Calculated properties

According to r²SCAN, MgCdPtO4 (P1) has a unit cell volume (28 atoms) of 341.0 Å³. According to PET-OMat-S (machine-learned potential), Sc4Al3 (P6/mmm) has a unit cell volume of 143.5 Å³ and a number of formula units Z of 1. At the DFT-LDA level, tetragonal Sr₂PtAuN (P4/mmm) shows a unit cell volume of 104.9 Å³ and a number of formula units Z of 1. At the r²SCAN+rVV10 level, C2H10F7N2Ta (C2/c) shows a unit cell volume (Z = 4) of 803.4 Å³ and a volume per atom of 9.130 Å³. At the r²SCAN level, SOD-zinc oxide shows a unit cell volume (12 atoms) of 173.8 Å³ and a volume per atom of 14.48 Å³. At the r²SCAN level, rhombohedral ScAsO₃ (R3m) shows a unit cell volume (hexagonal axes, Z = 3) of 219.3 Å³. At the r²SCAN level, Sc4Pt2Ag (R-3m) shows a unit cell volume (hexagonal axes, Z = 3) of 420.4 Å³. At the r²SCAN+rVV10 level, tetragonal Ag₄TeSe₅ (I4/m) shows a unit cell volume (20 atoms) of 430.0 Å³. At the r²SCAN+rVV10 level, monoclinic Sr₂GeS₄ (P2₁/m) shows a unit cell volume of 347.6 Å³, a number of atoms in the cell of 14 and a volume per atom of 24.83 Å³. According to GGA-PBEsol, cubic Pb₂TiSnO₆ (Fm-3m) has a unit cell volume (40 atoms) of 510.5 Å³. At the GGA-PBEsol level, orthorhombic CaCuOSe (Pmmm) shows a unit cell volume (4 atoms) of 72.60 Å³. According to r²SCAN+rVV10, zinc-blende LiI (F-43m) has a unit cell volume (8 atoms) of 256.6 Å³.